Calculated properties

Within PET-OMAD-S (machine-learned potential), CaMgPd2Ge2 in P-3m1 is found to have a lowest optical phonon frequency at Γ (imaginary shown as negative) of 81.15 cm-1. Within EAM (force field), TiMo4Co in C2/m is found to have a lowest optical phonon frequency at Γ (imaginary shown as negative) of 128.0 cm-1.